MgCd5S2Te4 in P1, neutral H interstitial, 24-atom cell, from the pure elements | HSE06 (remark: doubtful: it includes the strain energy of another functional's geometry) | E_f 1.88 eV
Cd5Zn3Se8 in P3m1, neutral Zn interstitial, 48-atom cell, from the pure elements | GGA-PBEsol | E_f 1.73 eV
La3Sb2Sn in Immm, Sn_Sb× defect, 30-atom simulation cell, with respect to the elemental phases | HSE06 (remark: doubtful: it includes the strain energy of another functional's geometry) | E_f 1.72 eV
Sr5Zn6 in Cmmm, v_Zn× defect (site 1 of 3), 33-atom supercell, Sr-rich conditions | r²SCAN | E_f 0.31 eV
Se3Ta2 in P2_1/m, v_Ta× defect, in the tantalum-rich limit, 2e position at fractional coordinates 0.32, 0.25, 0.5 | r²SCAN (remark: Another defect let the crystal relax to a form that is 5 meV per atom lower, so the crystal may be unstable, though in a metal so small a gain may come from the sampling of k-points) | E_f 0.91 eV
ordered TaW0.5Mo0.5P2 in P-6m2, H_i× defect, 32-atom simulation cell, with respect to the elemental phases | r2SCAN+D3(BJ) (remark: doubtful: it includes the strain energy of another functional's geometry) | E_f 0.08 eV
ordered In0.2Al0.8As0.4Sb0.6 in Cm, Sb_As× defect (site 2 of 2), 30-atom simulation cell, with respect to the elemental phases | r²SCAN | E_f 0.63 eV
As2CaMn2 in P-3m1, v_As× defect, As-rich conditions | r²SCAN | E_f 4.06 eV